Computed values

We ran DFT (r2SCAN) on Pt2Te (space group P63/mmc) and found that its vibrational free energy at 50 K is 20 meV per atom, its vibrational free energy at 100 K is 14 meV per atom, its vibrational free energy at 200 K is -12 meV per atom, its vibrational free energy at 298 K is -51 meV per atom, its vibrational free energy at 600 K is -212 meV per atom and its vibrational free energy at 1000 K is -486 meV per atom.
When AgHf2O8Te (space group Cmmm) is calculated with DFT (r2SCAN), the vibrational free energy at 50 K is 66 meV per atom, the vibrational free energy at 100 K is 64 meV per atom, the vibrational free energy at 200 K is 55 meV per atom, the vibrational free energy at 298 K is 38 meV per atom, the vibrational free energy at 600 K is -51 meV per atom and the vibrational free energy at 1000 K is -224 meV per atom.
When AgTe2Y (space group P-421m) is calculated with r2SCAN+rVV10, the vibrational free energy at 50 K is 17 meV per atom, the vibrational free energy at 100 K is 9 meV per atom, the vibrational free energy at 200 K is -22 meV per atom, the vibrational free energy at 298 K is -65 meV per atom, the vibrational free energy at 600 K is -240 meV per atom and the vibrational free energy at 1000 K is -533 meV per atom.
We ran DFT (r2SCAN) on ScSe2 (space group C2/m) and found that its vibrational free energy at 50 K is 30 meV per atom, its vibrational free energy at 100 K is 26 meV per atom, its vibrational free energy at 200 K is 6 meV per atom, its vibrational free energy at 298 K is -24 meV per atom, its vibrational free energy at 600 K is -160 meV per atom and its vibrational free energy at 1000 K is -400 meV per atom.
When F4Ir (space group Fdd2) is calculated with DFT (r2SCAN), the vibrational free energy at 50 K is 58 meV per atom, the vibrational free energy at 100 K is 55 meV per atom, the vibrational free energy at 200 K is 43 meV per atom, the vibrational free energy at 298 K is 22 meV per atom, the vibrational free energy at 600 K is -78 meV per atom and the vibrational free energy at 1000 K is -268 meV per atom.
When Mn2S4Ti (space group Cm) is calculated with DFT (r2SCAN), the vibrational free energy at 50 K is 37 meV per atom, the vibrational free energy at 100 K is 34 meV per atom, the vibrational free energy at 200 K is 19 meV per atom, the vibrational free energy at 298 K is -7 meV per atom, the vibrational free energy at 600 K is -128 meV per atom and the vibrational free energy at 1000 K is -346 meV per atom.
When HO4RbSe (space group P212121) is calculated with DFT (r2SCAN), the vibrational free energy at 50 K is 97 meV per atom, the vibrational free energy at 100 K is 93 meV per atom, the vibrational free energy at 200 K is 78 meV per atom, the vibrational free energy at 298 K is 56 meV per atom, the vibrational free energy at 600 K is -42 meV per atom and the vibrational free energy at 1000 K is -224 meV per atom.
We ran DFT (r2SCAN) on CuCd2(PO4)2 (space group P-1) and found that its vibrational free energy at 50 K is 82 meV per atom, its vibrational free energy at 100 K is 80 meV per atom, its vibrational free energy at 200 K is 71 meV per atom, its vibrational free energy at 298 K is 54 meV per atom, its vibrational free energy at 600 K is -30 meV per atom and its vibrational free energy at 1000 K is -194 meV per atom.
We ran DFT (r2SCAN) on OTi3 (space group P312) and found that its vibrational free energy at 50 K is 54 meV per atom, its vibrational free energy at 100 K is 53 meV per atom, its vibrational free energy at 200 K is 45 meV per atom, its vibrational free energy at 298 K is 27 meV per atom, its vibrational free energy at 600 K is -64 meV per atom and its vibrational free energy at 1000 K is -243 meV per atom.
We ran DFT (r2SCAN) on double perovskite Sr2AlTaO6 (space group Fm-3m) and found that its vibrational free energy at 50 K is 65 meV per atom, its vibrational free energy at 100 K is 63 meV per atom, its vibrational free energy at 200 K is 54 meV per atom, its vibrational free energy at 298 K is 36 meV per atom, its vibrational free energy at 600 K is -53 meV per atom and its vibrational free energy at 1000 K is -226 meV per atom.
We ran r2SCAN+U on NiO6RhTe (space group P42nm) and found that its vibrational free energy at 50 K is 74 meV per atom, its vibrational free energy at 100 K is 73 meV per atom, its vibrational free energy at 200 K is 66 meV per atom, its vibrational free energy at 298 K is 53 meV per atom, its vibrational free energy at 600 K is -22 meV per atom and its vibrational free energy at 1000 K is -176 meV per atom.
We ran DFT (r2SCAN) on CaPd2Si2 (space group I4/mmm) and found that its vibrational free energy at 50 K is 36 meV per atom, its vibrational free energy at 100 K is 33 meV per atom, its vibrational free energy at 200 K is 17 meV per atom, its vibrational free energy at 298 K is -10 meV per atom, its vibrational free energy at 600 K is -133 meV per atom and its vibrational free energy at 1000 K is -356 meV per atom.
We ran DFT (r2SCAN) on monoclinic MoO4Zn and found that its vibrational free energy at 50 K is 70 meV per atom, its vibrational free energy at 100 K is 69 meV per atom, its vibrational free energy at 200 K is 60 meV per atom, its vibrational free energy at 298 K is 44 meV per atom, its vibrational free energy at 600 K is -41 meV per atom and its vibrational free energy at 1000 K is -208 meV per atom.
We ran DFT (r2SCAN) on Li2Cu2O(SO4)2 (space group P42) and found that its vibrational free energy at 50 K is 87 meV per atom, its vibrational free energy at 100 K is 85 meV per atom, its vibrational free energy at 200 K is 77 meV per atom, its vibrational free energy at 298 K is 61 meV per atom, its vibrational free energy at 600 K is -17 meV per atom and its vibrational free energy at 1000 K is -174 meV per atom.
When CrLaO3 (space group Pnma) is calculated with r2SCAN+U, the vibrational free energy at 50 K is 63 meV per atom, the vibrational free energy at 100 K is 62 meV per atom, the vibrational free energy at 200 K is 52 meV per atom, the vibrational free energy at 298 K is 36 meV per atom, the vibrational free energy at 600 K is -52 meV per atom and the vibrational free energy at 1000 K is -225 meV per atom.
When Ca4F10V (space group C2/m) is calculated with r2SCAN+U, the vibrational free energy at 50 K is 48 meV per atom, the vibrational free energy at 100 K is 47 meV per atom, the vibrational free energy at 200 K is 37 meV per atom, the vibrational free energy at 298 K is 18 meV per atom, the vibrational free energy at 600 K is -81 meV per atom and the vibrational free energy at 1000 K is -271 meV per atom.